1. AlCuN in P4/nmm, at 12 GPa: DFT (r2SCAN) lowest optical phonon at the zone centre (negative if imaginary) 112.4 cm⁻¹
2. MnFeHfSi2 in I-4m2, (100) surface, 7.4 Å film: hybrid DFT (HSE06) density of states within about 0.2 eV of the Fermi level 0.367 states/eV per atom, spin polarisation near the Fermi level -15.39 %, largest spin moment on one atom 3.717 μB
3. cubic TiPo3O8 in Ia-3, #206: HSEsol calculated least direct gap 4.28 eV, calculated band gap with spin-orbit coupling 3.64 eV, density 8.64 g/cm³, energy above competing phases 13 meV/atom
4. C13H16O4 in P-1: r2SCAN+rVV10 electron mass (at 2° from c) 5.6 m_e, electron mass (at 11° from the normal to the bc plane) 34 m_e